First-principles data

CuAgN$_2$C$_2$O$_2$ in P$\bar{1}$, no. 2 by r2SCAN+D3(BJ) => volume of the conventional unit cell (8 atoms) 111.0 Å³, volume per atom 13.87 Å³
Fe$_3$Sn in Pm$\bar{3}$m, no. 221 by DFT-PBEsol => volume of the conventional unit cell (4 atoms) 53.04 Å³, volume per atom 13.26 Å³
hexagonal close-packed Ar by DFT (LDA) => unit cell volume 60.07 Å³, number of atoms in the cell 2
Ga$_5$PAs$_4$ in I$\bar{4}$m2, no. 119 by GFN1-xTB (tight binding) => unit cell volume (20 atoms) 473.9 Å³
Cd3ZnS4 in P-4m2 by BLYP => cell volume V (8 atoms) 210.3 Å³
SiSn in Pmm2, no. 25 by DFT-r2SCAN => cell volume V 216.8 Å³, number of atoms in the cell 8
rocksalt ScAs in Fm$\bar{3}$m, no. 225 by r2SCAN+rVV10 => cell volume (Z = 4) 162.6 Å³
HfZnAl$_2$ in P4/mmm, no. 123 by DFT-r2SCAN => unit-cell volume 65.38 Å³, number of formula units Z 1, volume per atom 16.34 Å³